With r2SCAN meta-GGA, we obtain for CaFe6Ga6 (Immm) (remark: the magnetic order is undecided) a largest atomic moment of 2.51 μB, a magnetisation of 0.00 T, a size of the spin polarisation at Fermi level of 0.00 % and a lead of parallel spins over the best other order of 0.0 meV per magnetic atom.
With r2SCAN meta-GGA, we obtain for thorium germanate (I4_1/amd, #141) a shear modulus of 56.2 GPa, a Young's modulus of 152 GPa, a Poisson ratio of 0.35, a density of 7.09 g/cm³, a hydrostatic bulk modulus of 166 GPa and a universal anisotropy index of 2.7. When it is measured, the density is 7.08 g/cm³ (zircon (β), directly measured density) and the bulk modulus is 186 GPa (zircon).
Calculations on C14H14Cu2I2N4 (C2/c) with HSE06 hybrid DFT yield a calculated least direct gap of 2.11 eV, a calculated band gap with spin-orbit coupling of 2.03 eV and a calculated least direct gap with spin-orbit coupling of 2.05 eV.
With r²SCAN+rVV10, we obtain for non-crystalline zinc silicon tin oxide (Zn0.75Si0.17Sn0.08O1.25) (remark: a learned potential made the glass) a harmonic heat capacity (100 K) of 0.234 J/(g K), a harmonic heat capacity (150 K) of 0.332 J/(g K), a harmonic heat capacity (200 K) of 0.408 J/(g K), a harmonic heat capacity (250 K) of 0.464 J/(g K), a harmonic heat capacity (300 K) of 0.507 J/(g K) and a harmonic heat capacity (400 K) of 0.563 J/(g K).
Calculations on B2 strontium oxide with GW (G0W0@r²SCAN) yield a calculated band gap of 5.0 eV. Measurements on SrO (Fm-3m) find a band gap of 5.77 eV.
Calculations on electrons in the conduction band of As1 Bi1 Mg1 O5 (P-1, #2) with r²SCAN + spin-orbit coupling yield a Seebeck coefficient at 900 K (doping 1e+18 per cm³) of -750 μV/K, a Seebeck coefficient at 900 K (doping 1e+19 per cm³) of -552 μV/K, a Seebeck coefficient at 900 K (doping 1e+20 per cm³) of -354 μV/K and a Seebeck coefficient at 900 K (doping 1e+21 per cm³) of -156 μV/K.
Calculations on ScMg2Au4Zn (R-3m) with r2SCAN meta-GGA yield an interband ε2 (0.5 eV) of 87, an interband ε2 (0.75 eV) of 66, an interband ε2 (1 eV) of 49, an interband ε2 (1.25 eV) of 32, an interband ε2 (1.5 eV) of 21 and an interband ε2 (2 eV) of 14.
Calculations on holes in zinc-blende GaP (F-43m) with r²SCAN + spin-orbit coupling yield a Seebeck coefficient at 300 K (doping 1e+18 per cm³) of 512 μV/K, a Seebeck coefficient at 300 K (doping 1e+19 per cm³) of 319 μV/K, a Seebeck coefficient at 300 K (doping 1e+20 per cm³) of 152 μV/K and a Seebeck coefficient at 300 K (doping 1e+21 per cm³) of 42 μV/K.
Calculations on holes in the valence band of calcium nitride bromide (R-3m, #166) with HSE06 + spin-orbit coupling (remark: The holes are so heavy that they may hop rather than move in bands, which the calculation assumes) yield a Seebeck coefficient at 900 K (doping 1e+18 per cm³) of 936 μV/K, a Seebeck coefficient at 900 K (doping 1e+19 per cm³) of 738 μV/K, a Seebeck coefficient at 900 K (doping 1e+20 per cm³) of 540 μV/K and a Seebeck coefficient at 900 K (doping 1e+21 per cm³) of 341 μV/K.
Calculations on Bi1 Ca1 Sr1 (P4/nmm, #129) with r²SCAN+rVV10 yield an absorption of a small sphere in water (400 to 700 nm) of 8.4 μm²/μm³ and an absorption of a small sphere in water (700 to 1350 nm) of 4.1 μm²/μm³.
With r2SCAN meta-GGA, we obtain for the (10-10) surface of Ta2GeC (P63/mmc) a work function of 4.0 eV.
Calculations on W3Nb3Pt2 (Pmm2) with HSE06 hybrid DFT yield a volume of 16 Å³ per atom.
With HSE06 hybrid DFT, we obtain for Ga2TeSe4 (I4/m) (-1% uniaxial strain along [001]) a calculated smallest direct gap of 2.561 eV, a hole mass (harmonic mean over directions) of 1.047 m_e, an energy relative to the unstrained cell of 0.639 meV/atom and a uniaxial stress, positive in tension of -0.740 GPa.
With r2SCAN meta-GGA, we obtain for Ti3Nb (I4/mmm) a width of hyperbolic range of 0.00 eV and a mean interband ε2 from 800 to 2500 nm of 51.
With MACE-MPA-0 (machine-learned potential), we obtain for Cu1 Mn1 Zr2 (Immm, #71) (+1.5% isotropic strain within the (001) plane) an energy relative to the unstrained cell of 3.979 meV/atom and a mean in-plane stress, positive in tension of 2.446 GPa.
Calculations on a neutral K-on-Ag antisite (K(Ag)) in Ag3 K1 Rb2 Sb2 (R-3m, #166) (32-atom cell, μi = μi(pure element)) with DFT (PBEsol) yield a formation energy of 0.5 eV.